DFT results

C26H16Te2 (P21/c) was studied in r2SCAN+D3(BJ), where its cell volume V equals 952.6 Å³, its number of formula units Z equals 2 and its volume per atom equals 10.82 Å³. tetragonal silicon disulfide (I-42d) was studied in LDA, where its cell volume V (12 atoms) equals 247.7 Å³. YMg2In (P4/mmm) was studied in r²SCAN, where its cell volume V (Z = 1) equals 97.36 Å³. Within r²SCAN, zinc-blende LiF (F-43m) is found to have a cell volume V of 78.49 Å³ and a number of atoms in the cell of 8. Li5Al6H5 (I4/mmm) was studied in r2SCAN+rVV10, where its cell volume V equals 362.9 Å³ and its number of formula units Z equals 2. Within r²SCAN, Ba3Pt (P6_3/mmc) is found to have a cell volume V (8 atoms) of 411.3 Å³. Y4Li4Se3STe4 (Pm) was studied in GGA-PBEsol, where its cell volume V equals 406.0 Å³ and its number of formula units Z equals 1. CaPd2GeSi (I4mm) was studied in GGA-PBEsol, where its cell volume V (10 atoms) equals 176.6 Å³. Within TPSS, Y2CoNiB2N2 (P-4m2) is found to have a cell volume V (8 atoms) of 90.03 Å³. rock-salt VH (Fm-3m) was studied in GGA-PBEsol, where its cell volume V (8 atoms) equals 59.31 Å³. Within LDA, Zn3CdS3Se (Amm2) is found to have a cell volume V (16 atoms) of 332.4 Å³. GdRe4GeSi (Cmmm) was studied in r²SCAN, where its cell volume V (28 atoms) equals 457.5 Å³. Within r²SCAN, hexagonal Mn5Si3 (P6_3/mcm) is found to have a cell volume V of 202.4 Å³, a number of formula units Z of 2 and a volume per atom of 12.65 Å³. Within r²SCAN, TiMoRu (P4/nmm) is found to have a cell volume V (Z = 2) of 89.52 Å³. K2PbSnICl5 (Pmmm) was studied in PET-MAD-S 1.6+D3(BJ) (machine-learned potential), where its cell volume V (10 atoms) equals 367.5 Å³. YMgSi (I4/mmm) was studied in r²SCAN, where its cell volume V (Z = 4) equals 261.7 Å³.